Calculated properties

Nb2V3Cr (R-3m, rhombohedral)
functional: r2SCAN meta-GGA
ħω_p: 3.02 eV
root-mean-square Fermi velocity: 2.84 ×10⁵ m/s
resistivity–mean free path product (ρλ): 18.9 ×10⁻¹⁶ Ω m²
ω_p,min: 2.79 eV
maximum plasma frequency: 3.44 eV
ρλ along the most favorable axis: 14.9 ×10⁻¹⁶ Ω m²

GdYH2O2 (I-42d, tetragonal)
functional: HSE06 hybrid DFT
computed energy band gap: 4.8 eV

Y4SnSb3 (Pm-3m, cubic), 121Sb Mössbauer spectrum
functional: r2SCAN+rVV10
Sb isomer shift δ (vs. InSb): 1.33 mm/s
e²qQ for Sb: 0.78 mm/s
V_zz at the Sb nucleus: -1.77 ×10²¹ V/m²
Sb-site field-gradient asymmetry parameter: 0.00

RhGeS (P2_1, monoclinic)
functional: r2SCAN meta-GGA
splitting of the top two valence bands: 0.13 eV

FeGa2Al6 (P-62m, hexagonal)
functional: DFT (PBEsol)
wavenumber of the lowest-lying optical phonon at the Brillouin zone centre (negative if imaginary): 92.31 cm⁻¹

CrIr2Ge (Fm-3m, cubic)
functional: PET-OMat-S (machine-learned potential)
wavenumber of the lowest-lying optical phonon at the Brillouin zone centre (negative if imaginary): 71.47 cm⁻¹

Ba3Cu4As4 (C2/m), (60-1) surface
functional: r2SCAN meta-GGA
WF: 3.6 eV

MgAl2O4 (Imma)
functional: r2SCAN meta-GGA
shear elastic modulus: 131 GPa
elastic modulus: 325 GPa
experimental value: MgAl2O4 (Fd-3m): Young's modulus = 238 GPa (ceramic); MgAl2O4 (spinel, Fd-3m): shear modulus = 104 GPa (ceramic, hot-pressed, theoretically dense)

LaLuO3 (P-6m2, hexagonal)
functional: HSE06 hybrid DFT
E_form: -3.4 eV per atom

AgCd2AlTe4 (I-42m, tetragonal)
functional: HSE06 hybrid DFT
E_form: -0.5 eV per atom

tungsten(111)/monolayer germanium selenide junction
functional: r2SCAN+rVV10
remark: the sheet didn't stay whole
unrelaxed separation energy per unit area: 4.403 J/m²
work function Φ of the contact: 4.213 eV

CaMg3Si4O12 (C2, monoclinic)
functional: r2SCAN meta-GGA
single-axis rms displacement u_rms (Ca, 0 K): 0.047 angstrom
single-axis rms displacement u_rms (Mg, 0 K): 0.051 angstrom
single-axis rms displacement u_rms (Si, 0 K): 0.040 angstrom
single-axis rms displacement u_rms (O, 0 K): 0.054 angstrom

Ca4Ag2N (I4_1/amd, tetragonal)
functional: r2SCAN meta-GGA
volume-normalised absorption cross-section of a small spherical particle in water over 400–700 nm: 30 μm²/μm³
volume-normalised absorption cross-section of a small spherical particle in water over 700–1350 nm: 17 μm²/μm³

Ag2SnTe3 (Cmc2_1, orthorhombic)
functional: HSE06 + spin-orbit coupling
intrinsic σ/τ along c at room temperature: 0.00077 ×10¹⁸ per Ω m s
intrinsic σ/τ along c at 600 K: 0.078 ×10¹⁸ per Ω m s
intrinsic σ/τ along c at 900 K: 0.43 ×10¹⁸ per Ω m s

BaH2 (P63/mmc)
functional: r2SCAN, harmonic
lowest zone-centre optical mode frequency calculated with r2SCAN (negative if imaginary): 78 cm⁻¹
maximum Γ-point phonon frequency ω_max (r²SCAN, no non-analytic term correction): 960 cm⁻¹
lowest r2SCAN vibrational frequency among modes that double the unit cell (negative for an imaginary mode): -128 cm⁻¹
softest unstable phonon frequency calculated with the r2SCAN functional (negative, or 0 if there is none): -128 cm⁻¹
r²SCAN maximum phonon frequency ω_max: 1079 cm⁻¹

CSe2 (P42/mnm), at 2 GPa
functional: DFT-LDA
wavenumber of the lowest-lying optical phonon at the Brillouin zone centre (negative if imaginary): 30.07 cm⁻¹

hcp Ni
functional: r2SCAN meta-GGA
Ni-3d N(E_F) per eV per Ni atom: 1.45

Pt5SnP (P4/mmm, tetragonal)
functional: r2SCAN meta-GGA
Pt-5d N(E_F) per eV per Pt atom: 0.26
Sn-5s N(E_F) per eV per Sn atom: 0.052
Sn-5p N(E_F) per eV per Sn atom: 0.36
P-3p N(E_F) per eV per P atom: 0.16

ordered In0.5Al0.5Te (Cm, monoclinic), under uniaxial strain of +3% in the [100] direction, other dimensions fixed
functional: r2SCAN meta-GGA
E_strain: 4.469 meV atom⁻¹
applied uniaxial stress (σ > 0 for tension): 1.415 GPa

Ra2ZnSb2 (Ibam, orthorhombic)
functional: r2SCAN+rVV10
V_zz at the Sb nucleus: -14.2 ×10²¹ V/m²
Sb-site field-gradient asymmetry parameter: 0.09
modulus of the antimony nuclear quadrupole coupling e²Qq/h: 186 MHz
highest Sb NQR frequency: 55.8 MHz

Ba2PbF8 (Cm, monoclinic)
functional: HSE06 hybrid DFT
computed energy band gap: 4.4 eV

Fe4CoB3 (I4/mcm, tetragonal), u: 7.1, double counting: fixed, bands: r2scan, kelvin: 600
functional: r2SCAN+DMFT at 600 K with U = 7.1 eV and a fixed double counting
magnetic-ion character at the poorer band edge in DMFT, set to 0 if gapless or if a wide band determines the gap: 0.00 %

Mg4IrCu (I422, tetragonal)
functional: r2SCAN meta-GGA
remark: without LO-TO splitting
highest-frequency Γ mode without LO–TO splitting: 300 cm⁻¹

MgGa2O4 (Cmcm, orthorhombic)
functional: r2SCAN+D4
CBM effective mass: 0.29 m_e